With r2SCAN, we obtain for tetragonal Y5RhSe4 [I4/mmm, #139] a Vzz at the Rh nucleus of 14.8 ×10²¹ V/m² and an EFG asymmetry parameter η at the Rh site of 0.00. Calculations on monoclinic Au3Sn2Bi2 [C2/m, #12] with r2SCAN+rVV10 yield an occupation n_6s per Bi atom of 1.9, a normalized first moment of the occupied Bi 6s projected density of states about EF of -11.01 eV, an occupation n_6p per Bi atom of 3.2 and a normalized first moment of the occupied Bi 6p projected density of states about EF of -3.02 eV. With r2SCAN, we obtain for tetragonal Pt6CuSn [P4/mmm, #123] a volume-normalised absorption cross-section of a small spherical particle in water over 400–700 nm of 12 μm²/μm³ and a volume-normalised absorption cross-section of a small spherical particle in water over 700–1350 nm of 4.3 μm²/μm³. With r2SCAN+U+rVV10, we obtain for triclinic Cu14MgO16 (100) [P-1, #2] a specific surface energy of 1.27 J m-2. With r2SCAN+U+rVV10, we obtain for trigonal InVSbF6 [P3, #143] a B/G of 2.02, a longitudinal elastic wave velocity (vl) of 2.82 km s⁻¹, a transverse elastic wave velocity vt of 1.54 km s⁻¹, an average speed of sound of 1.71 km s⁻¹, a θD of 202 K and a κph,min of 0.51 W m⁻¹ K⁻¹. With r2SCAN+rVV10, we obtain for triclinic CsCuSb2Cl8 [P-1, #2] a cell volume per atom of 29.6 Å^3/atom. With HSE12s, we obtain for trigonal Pt2Tl3 [P-3m1, #164] a computed energy band gap of 0.00 eV. With r2SCAN, we obtain for Cd 3d in B1 CdS (reference: cadmium, in space group 194) a binding energy with respect to the top of the valence band of 404.17 eV, a core-level binding energy shift of -1.03 eV, a core-level shift excluding final-state screening of -2.06 eV and a BE shift due to core-hole screening of 1.02 eV. With r2SCAN, we obtain for orthorhombic Ta5Al [Cmmm, #65] a volume-normalised absorption cross-section of a small spherical particle in water over 400–700 nm of 14 μm²/μm³ and a volume-normalised absorption cross-section of a small spherical particle in water over 700–1350 nm of 4.7 μm²/μm³. Calculations on orthorhombic CaMg3O4 [Pmmm, #47] with r2SCAN yield a Vzz at the Ca nucleus of 3.01 ×10²¹ V/m², an EFG asymmetry parameter η at the Ca site of 0.71, a magnitude of the Ca quadrupole coupling constant of 2.97 MHz and a max. NQR freq. (Ca) of 0.603 MHz. With r2SCAN+rVV10, we obtain for orthorhombic La3SbP [Pnma, #62] a cell volume per atom of 30.6 Å^3/atom. With r2SCAN+rVV10, we obtain for monoclinic Li2Pd(OH)6·2H2O [P21/c, #14] an average QTAIM charge of Li of 0.90 e, an average QTAIM charge of Pd of 1.58 e, an average QTAIM charge of O of -1.20 e and an average QTAIM charge of H of 0.62 e. Calculations on YMg3Ir [P21/m] with r2SCAN yield a 46 component of the elastic stiffness tensor in Voigt notation of 3.8 GPa. Calculations on orthorhombic Sc2HfFe [Cmcm, #63] with r2SCAN yield an absolute value of the spin moment μS at the Hf site (SOC included) of 0.23 μB and an absolute value of the spin moment μS at the Fe site (SOC included) of 1.85 μB. With r2SCAN, we obtain for orthorhombic NbV2S [Cmcm, #63] a magnitude of the V quadrupole coupling constant of 2.99 MHz, a max. NQR freq. (V) of 0.641 MHz, a Vzz at the S nucleus of 2.27 ×10²¹ V/m², an EFG asymmetry parameter η at the S site of 0.51, a magnitude of the S quadrupole coupling constant of 3.81 MHz and a max. NQR freq. (S) of 1.99 MHz. Calculations on tetragonal CaNi4Sb2 [I4/mcm, #140] with HSE06 yield a computed energy band gap of 0.00 eV. Calculations on La2TaNbO8 [Pnc2] (at 12 GPa) with PBE0@PBE yield a computed energy band gap of 7.05 eV. With r2SCAN, we obtain for tetragonal TiTa2W [P4/mmm, #123] a Ta–W nearest-neighbor distance of 2.81 Å and a Ti–Ta nearest-neighbor distance of 2.81 Å. With r2SCAN, we obtain for Pr(HCO2)3 [R3m] a 298 K rms displacement ⟨u_c²⟩^(1/2) of oxygen atoms of 0.104 Å and a root-mean-square displacement of oxygen perpendicular to the c axis at 298 K of 0.125 Å. With r2SCAN+rVV10, we obtain for Zr3Te(110)/BaAgP(11-20) a shortest interatomic distance across the interface of 2.52 Å and an interface dipole of 0.61 eV. With r2SCAN+U, we obtain for monoclinic K2Cu3PdF12 [C2, #5] an occupation n_3p per K atom of 6.0, a K 3p-band center vs. VBM (occupied states) of -11.24 eV, an occupation n_3d per Cu atom of 9.1, a Cu 3d-band center vs. VBM (occupied states) of -2.56 eV, an occupation n_4d per Pd atom of 7.6 and a Pd 4d-band center vs. VBM (occupied states) of -3.50 eV. Calculations on triclinic VS2F5 [P1, #1] with r2SCAN+U+rVV10 yield a g(EF) of 0.40 per eV per atom. Calculations on tetragonal Rb2CuF5 [P4/mmm, #123] with r2SCAN yield a cell volume per atom of 18.3 Å^3/atom. Calculations on P42/mnm MgF2(110) on Fm-3m PbS(110), fit 3 with r2SCAN+rVV10 with HSE06 band edges yield a valence-band edge of MgF2 above that of PbS of -6.42 eV and a conduction-band edge of MgF2 above that of PbS of 2.77 eV.